TaSeCl3 (Cmce), scheme: MBD-FI, parts: layers by HSE06+MBD-FI (on r2SCAN+rVV10's structures) -> exfoliation energy E_exf from HSE06 with the MBD-FI dispersion correction 11.2 meV/Å²